NbO8TaY2 (space group C2, #5)
functional: SevenNet-0 (machine-learned potential)
unit cell volume: 305.0 Å³
number of formula units Z: 2

Al3InS4Se2 (space group Cm)
functional: GGA-PBEsol
unit cell volume: 509.5 Å³
number of formula units Z: 2
volume per atom: 25.48 Å³

Ga3NbSc4 (space group I4/mmm, #139)
functional: SG4
unit cell volume (Z = 2): 297.6 Å³

BaHfLu2O6 (space group R3, #146)
functional: HSE
unit cell volume (hexagonal axes, Z = 3): 432.3 Å³

Ni3PtY4 (space group Pm, #6)
functional: r²SCAN
unit cell volume (8 atoms): 165.4 Å³

HgGeSb2 (space group I-42d)
functional: r2SCAN+rVV10
unit cell volume: 495.8 Å³
number of formula units Z: 4

Mg2Sn3O8 (space group C2/m)
functional: r²SCAN
unit cell volume (26 atoms): 323.5 Å³

NbPd4 (space group I4/m)
functional: GGA-PBEsol
unit cell volume: 149.2 Å³
number of atoms in the cell: 10

Bi2ClEuO4 (space group P4/mmm, #123)
functional: GGA-PBE
unit cell volume (8 atoms): 141.3 Å³

MgLaAg2 (space group R-3m)
functional: MACE-MPA-0 (machine-learned potential)
unit cell volume (hexagonal axes): 294.9 Å³
number of atoms in the cell: 12
volume per atom: 24.57 Å³

As2In4NSb (space group Pm, #6)
functional: PET-OMat-S (machine-learned potential)
unit cell volume: 216.7 Å³
number of formula units Z: 1

MgAs2 (space group Pna21)
functional: GGA-PBEsol
unit cell volume (12 atoms): 321.8 Å³

chalcopyrite AgInS2 (space group I-42d)
functional: r²SCAN
unit cell volume: 393.9 Å³
number of atoms in the cell: 16

Ta3Nb5N8 (space group P3m1)
functional: MACE-MPA-0 (machine-learned potential)
unit cell volume: 174.5 Å³
number of atoms in the cell: 16

LiNaO2V (space group Pm, #6)
functional: GGA-PBE
unit cell volume (5 atoms): 62.52 Å³
volume per atom: 12.50 Å³

CsMgCl3 (space group P63/mmc)
functional: PET-OMat-S (machine-learned potential)
unit cell volume: 301.5 Å³
number of formula units Z: 2